{"compound": "a-P10Sb42Se18Te30", "method": "r²SCAN with HSE06's shift", "remark": "a learned potential made the glass", "refractive index at 1550 nm": 4.767}